Calculations on YRh₂Sn intermetallic in I4/mmm with DFT-r2SCAN yield an elastic stiffness constant C11 of 209 GPa, an elastic stiffness constant C12 of 117 GPa, an elastic stiffness constant C13 of 123 GPa, an elastic stiffness constant C33 of 195 GPa, an elastic stiffness constant C44 of 66.9 GPa and an elastic stiffness constant C66 of 92.8 GPa. Calculations on a (1 1 0)-oriented surface of aluminum selenide Al₂Se₃ in Imm2 (7.3 Å film) with TASK yield a surface electron affinity (EA) of 2.9 eV. With r²SCAN+rVV10, we obtain for the platinum vanadium selenide PtVSe₅ in Cmcm a Pt-5d N(EF) per eV per Pt atom of 0.13, a V-3d N(EF) per eV per V atom of 0.20 and a Se-4p N(EF) per eV per Se atom of 0.21. Calculations on a neutral lutetium vacancy (VLu) in pyrochlore Lu₂Ru₂O₇ (Lu-rich) with DFT-r2SCAN yield an unrelaxed E_form of 11.63 eV and a change in net magnetic moment of 2.8 μ_B. Calculations on the (100) surface of Ir3Co in Imm2 (8.1 Å film) with HSE12s (remark: doubtful) yield an electron work function of 4.7 eV. Calculations on an indium dopant on an aluminum site (InAl) (4-fold site) in aluminum hafnium niobium carbide Al₄Hf₂NbC₆ in R-3m (1 in 16) with DFT-r2SCAN yield an electronic DOS in a window of about ±0.4 eV centered on the Fermi energy of 0.174 states/eV per atom. With DFT-r2SCAN, we obtain for the (20-1) surface of Ca2SnO2S2 in C2/m (ending in Ca over O) a Ca surface-atom displacement along the outward normal, referenced to the slab center of -0.49 Å. With DFT-r2SCAN, we obtain for the barium tungsten fluoride BaWF₆ in Fm-3m (+1% uniaxial strain along [001]) a lowest Γ-point phonon frequency excluding acoustic modes (imaginary reported as negative) of 22.68 cm⁻¹. Calculations on Ti₂V₄Ge₃C₃ in C2/c with DFT-r2SCAN yield a Ti-3d N(EF) per eV per Ti atom of 0.69, a V-3d N(EF) per eV per V atom of 1.10, a Ge-4s N(EF) per eV per Ge atom of 0.026, a Ge-4p N(EF) per eV per Ge atom of 0.19 and a C-2p N(EF) per eV per C atom of 0.059. With r²SCAN + SOC, we obtain for C₁₄H₁₈Cl₂N₆O₆ in P-1 an Eg (r2SCAN+SOC) of 3.57 eV. With DFT-HSE06, we obtain for KPr2AgS4 in Cmcm (remark: 4f levels left out) a computed minimum direct energy gap of 2.21 eV. With DFT-PBEsol, we obtain for SrFeCr2O8 in P-3m1 (+1% uniaxial strain along [11-20]) a magnetization M of 0.3 μB/atom. With r²SCAN+rVV10, we obtain for C₁₄H₁₆ClNO₂ in P2₁ a number of electrons in occupied 2p states per N atom of 3.4, a centre of gravity of the occupied N 2p states with respect to the top of the valence band of -4.39 eV, a number of electrons in occupied 3p states per Cl atom of 5.1 and a centre of gravity of the occupied Cl 3p states with respect to the top of the valence band of -2.76 eV. Calculations on the potassium sodium tin fluoride KNa₂SnF₈ in P2/m with DFT-r2SCAN yield an E_f of -2.7 eV/atom. With DFT-HSE06, we obtain for Ta8Au in C2/m an electronic DOS in a window of about ±0.4 eV centered on the Fermi energy of 0.636 states/eV per atom. With r²SCAN+U, we obtain for the cesium rubidium manganese fluoride Cs₂RbMn₂F₇ in I4/mmm a magnetization M of 0.0 μB/atom.